DFT results

At the r²SCAN level, Co3 Sc1 Zn9 (space group C2/m, no. 12) shows a μ_0M_s of 0.27 T and a spin polarization ratio at the Fermi level of -7 %.
According to r²SCAN, Mo2 Ni9 Zn1 (space group P4/mmm, no. 123) has a μ_0M_s of 0.17 T and a spin polarization ratio at the Fermi level of 79 %.
At the r²SCAN level, Co4 Ga8 La1 (space group I4/mmm, no. 139) shows a μ_0M_s of 0.32 T and a spin polarization ratio at the Fermi level of -37 %.
At the r²SCAN level, Np1 Pt3 (space group P6₃/mmc, no. 194) shows a μ_0M_s of 0.010 T and a spin polarization ratio at the Fermi level of 46 %.
According to r²SCAN, PaNpPu2S4 (space group P2/m) has a μ_0M_s of 0.22 T and a spin polarization ratio at the Fermi level of 2 %.
At the r²SCAN level, Mn3 Mo1 Pd12 (space group P4/mmm, no. 123) shows a μ_0M_s of 0.72 T and a spin polarization ratio at the Fermi level of -16 %.
At the r²SCAN level, Co3 Fe1 Ga2 (space group P4/mmm, no. 123) shows a μ_0M_s of 0.86 T and a spin polarization ratio at the Fermi level of 17 %.
According to r²SCAN, Eu1 P1 S3 (space group P2₁/c, no. 14) has a μ_0M_s of 0.70 T.
According to r²SCAN, Co8 Cu1 Sc3 (space group R3m, no. 160) has a μ_0M_s of 0.77 T and a spin polarization ratio at the Fermi level of -60 %.
According to r²SCAN, LiCo5Al6 (space group Cmmm) has a μ_0M_s of 0.062 T and a spin polarization ratio at the Fermi level of 22 %.
At the r²SCAN level, Fe3Pt (space group Pm-3n) shows a μ_0M_s of 2.06 T and a spin polarization ratio at the Fermi level of -50 %. In the lab, Fe3Pt (Cu3Au (L1_2) type, ordered, Pm-3m) shows a saturation moment per atom of 2.2 μB (extrapolated to 0 K, magnetization).
At the r2SCAN+U level, Mn1 O24 P6 V5 (space group P1, no. 1) shows a μ_0M_s of 0.27 T.